Crystal & Symmetry & Method & Remark & Result \\
\hline
hexagonal Y$_{2}$PbC & P6$_{3}$/mmc & SevenNet-l3i5 (machine-learned potential) & - & cell volume V (8 atoms) 183.6 Å³; volume per atom 22.95 Å³ \\
monoclinic Pd$_{3}$Ni$_{5}$Si$_{8}$ & Pm & MACE-MPA-0 (machine-learned potential) & - & unit cell volume (Z = 1) 209.9 Å³; volume per atom 13.12 Å³ \\
tetragonal Ti$_{12}$CuNi$_{3}$ & I4/mmm & r2SCAN & - & unit-cell volume (Z = 2) 488.5 Å³ \\
orthorhombic Zr$_{3}$TiS$_{8}$ & Amm2 & PBE & - & cell volume V (24 atoms) 483.0 Å³ \\
monoclinic In$_{2}$GaAlAsN$_{3}$ & Pm & MACE-MPA-0 (machine-learned potential) & - & conventional cell volume 127.5 Å³; number of atoms in the cell 8 \\
LiTiFePt & F-43m & PET-OMat-S (machine-learned potential) & - & volume of the unit cell (16 atoms) 213.1 Å³ \\
tetragonal AgCuIn & I4mm & r2SCAN & doubtful: it relaxed to a cell whose proportions differ from the given one's by over 8% & volume of the conventional unit cell 100.9 Å³; number of atoms in the cell 6 \\
AuGa & Pnma & PBEsol & - & cell volume (8 atoms) 139.0 Å³; volume per atom 17.37 Å³ \\